Simulation summary

Calculations on Cr3Te (space group No. 225) with PW91 (remark: doubtful) yield a unit-cell volume (16 atoms) of 224.8 Å³ and a volume per atom of 14.05 Å³.
With DFT-LDA, we obtain for ScGa2AlSe6 (space group No. 146) a unit-cell volume (hexagonal axes) of 633.6 Å³ and a number of atoms in the cell of 30.